formula & space group & case & functional & remark & formation energy with Fermi level in mid gap [eV] \\
\hline
cubic InIrZrMg & F-43m, no. 216 & indium vacancy defect (Vac_In), growth conditions most conducive to defect formation & r2SCAN with HSE06 band edges & - & 0.38 \\
La2ZnPtO6 & P21/c & Li on Zn's site, in the growth that favours it most & r2SCAN with HSE06 band edges & further charges may be stable & -0.73 \\
SbSe2 & C2/m & Br on Se's site, site 4i at 0.35 0 0.4, in the growth that favours it most & r2SCAN+rVV10 with HSE06 band edges & further charges may be stable & 0.88 \\
orthorhombic Li3P7 (trilithium heptaphosphide) & P2_12_12_1, no. 19 & phosphorus vacancy defect (Vac_P), lattice site 4a (0.03 0.94 0.57), growth environment most favourable for its incorporation & r2SCAN with HSE06 band edges & further charges may be stable & 2.05 \\
tetragonal B2CS & I-42d, no. 122 & carbon vacancy defect (Vac_C), growth conditions most conducive to defect formation & r2SCAN with HSE06 band edges & further charges may be stable & 5.05 \\
orthorhombic GaLaOS2 & Pbcm, no. 57 & silicon on the gallium site (Si_Ga), growth conditions most conducive to defect formation & r2SCAN with HSE06 band edges & further charges may be stable & 1.75 \\
monoclinic ZrCaSi2O7 & C2, no. 5 & lithium on the calcium site (Li_Ca), growth conditions most conducive to defect formation & r2SCAN with HSE06 band edges & further charges may be stable & 0.07 \\
orthorhombic P2O5 (phosphoric anhydride) & Fdd2, no. 43 & sulfur on the oxygen site (S_O), 16b site (0.08, 0.31, 0.02), under growth conditions most favorable to the defect & r2SCAN with HSE06 band edges & further charges may be stable & 0.53 \\
triclinic TaBi3O7 & P-1, no. 2 & hydrogen interstitial (H_i), growth conditions most conducive to defect formation & r2SCAN with HSE06 band edges & further charges may be stable & 0.50 \\
Mg6Se5S & C2/m & Al on Mg's site, site 4i at 0.26 0 0.75, in the growth that favours it most & r2SCAN with HSE06 band edges & - & 0.07 \\
CuTiPSe5 & P-1 & Mg on Cu's site, site 2i at 0.04 0.35 0.37, in the growth that favours it most & r2SCAN+rVV10 with HSE06 band edges & - & 1.24 \\
Ga3Al2P3S3 & Pmm2 & Al on Ga's site, site 2h at 0.5 0.17 0.49, in the growth that favours it most & r2SCAN with HSE06 band edges & Its formation energy is below zero at every Fermi level, so either the crystal takes up this defect in bulk, or a competing phase that would limit it isn't listed & -0.14 \\